{"formula": "Ru2TaSc", "sg": "Fm-3m", "case": "99Ru Mössbauer parameters", "xc": "r2SCAN meta-GGA", "isomeric shift of ruthenium referred to Ru metal [mm/s]": -0.05, "eQV_zz(Ru) [mm/s]": 0.00}
{"formula": "GaIn2Ru2", "sg": "P4/mbm", "case": "99Ru Mössbauer parameters", "xc": "r2SCAN meta-GGA", "isomeric shift of ruthenium referred to Ru metal [mm/s]": -0.63, "eQV_zz(Ru) [mm/s]": 0.27, "EFG tensor eigenvalue V_zz for Ru [×10²¹ V/m²]": 3.49, "asymmetry parameter η of the Ru EFG tensor": 0.31}
{"formula": "RhRuCa2Ge2", "sg": "P-4m2", "case": "99Ru Mössbauer parameters", "xc": "r2SCAN meta-GGA", "isomeric shift of ruthenium referred to Ru metal [mm/s]": -0.44, "eQV_zz(Ru) [mm/s]": 0.26, "EFG tensor eigenvalue V_zz for Ru [×10²¹ V/m²]": 3.33, "asymmetry parameter η of the Ru EFG tensor": 0.00}
{"formula": "Heusler SnFeRu2", "case": "99Ru Mössbauer parameters", "xc": "r2SCAN meta-GGA", "isomeric shift of ruthenium referred to Ru metal [mm/s]": -0.58, "eQV_zz(Ru) [mm/s]": 0.00}
{"formula": "RuLa2CaBa", "sg": "P4/mmm", "case": "99Ru Mössbauer parameters", "xc": "r2SCAN meta-GGA", "isomeric shift of ruthenium referred to Ru metal [mm/s]": -0.07, "eQV_zz(Ru) [mm/s]": -0.96, "EFG tensor eigenvalue V_zz for Ru [×10²¹ V/m²]": -12.4, "asymmetry parameter η of the Ru EFG tensor": 0.00}
{"formula": "Sr2Ru2As2N", "sg": "C2/m", "case": "99Ru Mössbauer spectrum", "xc": "r2SCAN meta-GGA", "isomeric shift of ruthenium referred to Ru metal [mm/s]": -0.34, "eQV_zz(Ru) [mm/s]": 0.18, "EFG tensor eigenvalue V_zz for Ru [×10²¹ V/m²]": 2.36, "asymmetry parameter η of the Ru EFG tensor": 0.65}
{"formula": "Ru3ThSi2", "sg": "P6/mmm", "case": "99Ru Mössbauer parameters", "xc": "r2SCAN meta-GGA", "isomeric shift of ruthenium referred to Ru metal [mm/s]": -0.29, "eQV_zz(Ru) [mm/s]": 0.62, "EFG tensor eigenvalue V_zz for Ru [×10²¹ V/m²]": 7.95, "asymmetry parameter η of the Ru EFG tensor": 0.14}
{"formula": "CoRuIr4", "sg": "Cmc21", "case": "99Ru Mössbauer spectrum", "xc": "r2SCAN meta-GGA", "isomeric shift of ruthenium referred to Ru metal [mm/s]": -0.14, "eQV_zz(Ru) [mm/s]": 0.16, "EFG tensor eigenvalue V_zz for Ru [×10²¹ V/m²]": 2.02, "asymmetry parameter η of the Ru EFG tensor": 0.72}